Computed values

LiBrF$_{4}$ in #2 by DFT (r2SCAN) -> mean atomic volume 15.3 Å^3/atom
HfScN$_{2}$ in #123, 1/1 superlattice by DFT (PBEsol) -> mean atomic volume 11.2 Å^3/atom